At the PW91 level, a 2D sheet of Sn₂Ge₂Se₃S₅ (remark: doubtful: it includes the strain energy of another functional's geometry) shows a mixing energy relative to isostructural SnGeSe₄ and SnGeS₄ sheets of -1.030 meV atom⁻¹.